First-principles data

- trigonal NaPuSnCl6 in P-31c: r²SCAN+rVV10 energy above hull 63 meV/atom, cohesive energy 3.74 eV/atom, density 3.90 g/cm³, formation energy with spin-orbit coupling -1.925 eV/atom
- monoclinic C2H6O6P2Pu in P21/c: r²SCAN+rVV10 energy above hull 35 meV/atom, cohesive energy 4.93 eV/atom, density 3.65 g/cm³, formation energy with spin-orbit coupling -1.567 eV/atom
- AgPbI3 in Cmc21: r²SCAN+rVV10 energy above hull 30 meV/atom, cohesive energy 2.64 eV/atom, density 5.87 g/cm³, formation energy with spin-orbit coupling -0.460 eV/atom
- monoclinic Rb2CuVI6 in C2: r²SCAN+U+rVV10 energy above hull 52 meV/atom, density 4.79 g/cm³, formation energy with spin-orbit coupling -0.908 eV/atom
- Na3GaCr2O6 in C2/m: r²SCAN+U energy above hull 7 meV/atom, density 4.60 g/cm³
- tetragonal Ce2CdN2Te2 in P42/nmc: r2SCAN meta-GGA energy above hull 45 meV/atom, cohesive energy 4.70 eV/atom, density 6.80 g/cm³, formation energy with spin-orbit coupling -1.400 eV/atom
- orthorhombic Sr3Mg2Zn2 in Pbcm: r2SCAN meta-GGA energy above hull 45 meV/atom, cohesive energy 1.80 eV/atom, density 3.33 g/cm³
- monoclinic NdYCrN4 in P21/m: r2SCAN meta-GGA (remark: 4f levels left out) energy above hull 40 meV/atom, density 5.78 g/cm³
- monoclinic KGaCl3 in P21/c: r²SCAN+rVV10 energy above hull 16 meV/atom, cohesive energy 3.32 eV/atom, density 2.50 g/cm³
- rhombohedral CaInF3 in R3m: r2SCAN meta-GGA energy above hull 104 meV/atom, cohesive energy 4.62 eV/atom, density 4.01 g/cm³
- triclinic Li2Mn5(PO4)4 in P-1: r²SCAN+U energy above hull 34 meV/atom, density 3.38 g/cm³
- rhombohedral Pb2PoS in R-3m: r²SCAN+rVV10 energy above hull 39 meV/atom, cohesive energy 3.40 eV/atom, density 8.81 g/cm³, formation energy with spin-orbit coupling -0.339 eV/atom
- Rb2Er2HfTe6 in C2/m: r²SCAN+rVV10 (remark: 4f levels left out) energy above hull 19 meV/atom, density 5.86 g/cm³, formation energy with spin-orbit coupling -1.420 eV/atom
- trigonal Ra3P2S8 in P-3m1: r²SCAN+rVV10 energy above hull 0.0 meV/atom, cohesive energy 4.31 eV/atom, density 4.76 g/cm³, formation energy with spin-orbit coupling -1.478 eV/atom
- C10H18N4O2 in P21212: r²SCAN+rVV10 energy above hull 162 meV/atom, cohesive energy 4.46 eV/atom, density 1.44 g/cm³
- cubic Tl2ZnCoF6 in Fm-3m: r²SCAN+U energy above hull 2 meV/atom, density 7.63 g/cm³, formation energy with spin-orbit coupling -2.244 eV/atom
- orthorhombic KGaGeSe3 in Cmcm: r²SCAN+rVV10 energy above hull 86 meV/atom, cohesive energy 3.44 eV/atom, density 4.44 g/cm³
- rhombohedral RbNaLiAs in R3m: r²SCAN+rVV10 energy above hull 56 meV/atom, cohesive energy 2.21 eV/atom, density 2.64 g/cm³
- tetragonal ErU2O2S3 in I4/mmm: r2SCAN meta-GGA (remark: 4f levels left out) energy above hull 0.0 meV/atom, density 8.30 g/cm³, net moment without 4f moments 4.89 μB per formula unit
- orthorhombic SrMoO3 in Ibam: r²SCAN+U energy above hull 0.0 meV/atom, density 5.98 g/cm³; vs measured: SrMoO3 (perovskite, Pm-3m): density = 6.12 g/cm³ (from unit-cell volume)
- Li2Ti2(PO4)3 in Pbcn: r²SCAN+U energy above hull 0.0 meV/atom, density 2.91 g/cm³
- NaGe in P21/c: r2SCAN meta-GGA energy above hull 0.0 meV/atom, cohesive energy 2.69 eV/atom, density 3.16 g/cm³; vs measured: density = 3.14 g/cm³ (monoclinic, X-ray density)
- monoclinic Ba6TeSe2S3 in C2/m: r²SCAN+rVV10 energy above hull 21 meV/atom, cohesive energy 4.89 eV/atom, density 4.71 g/cm³, formation energy with spin-orbit coupling -2.353 eV/atom
- rhombohedral KBiPo2 in R-3m: r²SCAN+rVV10 energy above hull 0.0 meV/atom, cohesive energy 2.65 eV/atom, density 7.10 g/cm³, formation energy with spin-orbit coupling -0.460 eV/atom